Calculated properties

With PBEsol, we obtain for zinc-blende BeTe a unit cell volume (Z = 4) of 176.3 Å³.

Calculations on Ga2AlAsSe2S in Cm with PET-OMAD-S (machine-learned potential) yield a unit cell volume (Z = 2) of 330.7 Å³.

Calculations on MgLa2N2 in Fmmm with HSE06 yield a unit cell volume (Z = 4) of 388.0 Å³.

With GFN1-xTB (tight binding), we obtain for SiGe7 in P-43m a unit cell volume of 192.3 Å³, a number of formula units Z of 1 and a volume per atom of 24.04 Å³.

With HSE06, we obtain for Zr4AuIn3 in P4/mmm a unit cell volume of 169.7 Å³, a number of formula units Z of 1 and a volume per atom of 21.21 Å³.

Calculations on cubic Ti2C with PBEsol yield a unit cell volume of 625.1 Å³, a number of formula units Z of 16 and a volume per atom of 13.02 Å³.

Calculations on stishovite (SiO2) in P42/mnm with RPBE+D3 yield a unit cell volume (6 atoms) of 48.69 Å³.

Calculations on Co5Cu3 in R-3m with SevenNet-0 (machine-learned potential) yield a unit cell volume (hexagonal axes, 24 atoms) of 273.4 Å³ and a volume per atom of 11.39 Å³.

With r2SCAN, we obtain for SrTa2H7 in I41md a unit cell volume (40 atoms) of 362.4 Å³ and a volume per atom of 9.060 Å³.

Calculations on CaNiO2 in P4/mmm with r2SCAN yield a unit cell volume (Z = 1) of 45.46 Å³.

Calculations on MoIr5Pt3 in R-3m with r2SCAN yield a unit cell volume (hexagonal axes, Z = 12) of 1583 Å³.

With HSE06, we obtain for AgZnGaSe3 in I-42d a unit cell volume of 1172 Å³ and a number of formula units Z of 8.